According to r²SCAN, PdCaTe (F$\bar{4}$3m) has a lowest optical phonon at the zone centre (negative if imaginary) of 93.84 cm⁻¹.